DFT results

According to r2SCAN meta-GGA, Y6RuZn5 (space group Cmmm) has a total spin moment of 0.00 μB per formula unit.
According to r2SCAN meta-GGA, Ag6ZnAl (space group P-6m2) has a net magnetic moment of 0.00 μB per formula unit.